Simulation summary

| Formula | Symmetry | Case | Method | Remark | Result |
|---|---|---|---|---|---|
| Ti3GaB4 | No. 47 | - | r²SCAN | - | calculated density 5.239 g/cc; average distance from each atom to its closest neighbor 2.039 Å; lattice parameter a 3.029 Å; b 3.301 Å; c 8.134 Å; average nearest-neighbor distance at the 2-coordinate Ga site 2.315 Å |
| CdZn7Se8 | F-43m | (110) surface, ending in CdZn3Se4 over Se, from the bulk band edges | r²SCAN | - | surface ionization potential (IP) 5.90 eV |
| K3Na4Si3(BF4)F18 | Imm2 | - | r²SCAN | - | effective electron mass in the a direction 0.59 m0; conduction-band effective mass along c 0.60 m0; me* along b 0.61 m0 |
| Ag3MnF8 | R-3 | - | r2SCAN+U | - | EFG Vzz (Ag) -2.53 ×10²¹ V/m²; EFG asymmetry (Ag) 0.33; EFG Vzz (Mn) 0.37 ×10²¹ V/m²; EFG asymmetry (Mn) 0.00; Mn NQCC (absolute value) 2.98 MHz; highest ν_NQR(Mn) 0.893 MHz |
| Cd5MgSe3Te3 | No. 156 | - | r2SCAN+D4 | - | me* 0.11 m0 |
| PbNi(BO3)2(10-14) | No. 148 | - | r²SCAN | - | surface ionization potential (IP) 6.72 eV |
| CdB2O4 | I4/m | -3.6% uniaxial strain along [001], other dimensions held | GLLB-SC | - | hole conductivity effective mass (directional harmonic mean) 1.501 m0 |
| Hf3Ti3NiSb2 | No. 189 | - | r²SCAN | - | 5d-projected local density of states at the Fermi level per eV per hafnium atom 0.73; 3d-projected local density of states at the Fermi level per eV per titanium atom 0.93; 3d-projected local density of states at the Fermi level per eV per nickel atom 0.50; 5s-projected local density of states at the Fermi level per eV per antimony atom 0.007; 5p-projected local density of states at the Fermi level per eV per antimony atom 0.050 |
| Cs4InSbCl12 | No. 123 | - | r2SCAN+rVV10 | - | in-plane (ab) electron effective mass 1.2 m0; conduction-band effective mass along c 2.0 m0 |
| Ga2Al2GeO8 | No. 12 | - | r²SCAN | - | average second-order on-site IFC of Ga atoms 402 N/m; average second-order on-site IFC of Al atoms 309 N/m; average second-order on-site IFC of Ge atoms 438 N/m; average second-order on-site IFC of O atoms 293 N/m |
| Mg2Be8Se9S | P-4m2 | - | r2SCAN+rVV10 | - | volume per atom 18.4 Å3/atom |
| TlUSeS2 | No. 59 | - | r2SCAN+rVV10 shifted to the HSE06 gap | - | computed onset–gap separation (E_onset − E_gap) 0.00 eV; photon energy hν at the 10 per micron onset of direct absorption 1.34 eV; 589 nm absorption coefficient due to k-conserving transitions 27 per μm; maximum theoretical PV efficiency for a 0.5-micrometer-thick absorber (direct absorption only) 16.3 % |
| ZrRu2SiGe | No. 123 | 1 + 1 superlattice | vdW-DF | doubtful: the k-mesh, or the interpolation on it, may be too coarse | density of states within about 0.4 eV of the Fermi energy 0.474 states/eV per atom |
| sodium tetrahydroxoborate | No. 19 | - | r2SCAN + SOC | - | r2SCAN+SOC band gap 5.94 eV |
| Ag6SiO4(SO4) | I41/amd | - | r2SCAN + SOC | The undoped crystal's own electrons and holes change the coefficient by 10 μV/K or more up to 10¹⁹ per cm³ at 300 K, up to 10²⁰ at 600 K and up to 10²⁰ at 900 K, and the second set's often at heavier doping and lower temperature too. Those values, of which some even have their sign reversed, hang on the gap, and on giving electrons and holes the same relaxation time. r2SCAN usually makes a gap too narrow. HSE06 gives these bands a gap of 0.90 eV | thermopower S (undoped, T = 300 K) -84 μV K⁻¹; thermopower S (undoped, T = 600 K) -75 μV K⁻¹; thermopower S (undoped, T = 900 K) -92 μV K⁻¹ |
| Sr4MgTe5 | No. 166 | - | HSE | doubtful: it includes the strain energy of another functional's geometry | heat of formation -1.73 eV atom⁻¹ |